DFT results

When lithium lead plutonium chloride (LiPbPuCl6) (P-31c) is calculated with r²SCAN+U, the E_above_hull is 35 meV atom⁻¹ and the ρ is 4.42 g cm⁻³.